When ScIn<sub>3</sub>S<sub>6</sub> (No. 148) is calculated with DFT-LDA (remark: doubtful: it includes the strain energy of another functional's geometry), the energy relative to the R3 order is -11.18 meV/atom.
When FeSnPb<sub>2</sub>O<sub>6</sub> (No. 148) (R-3 order with 0% unlike pairs) is calculated with r²SCAN (remark: doubtful: it includes the strain energy of another functional's geometry), the energy relative to the R3 order is -9.634 meV/atom.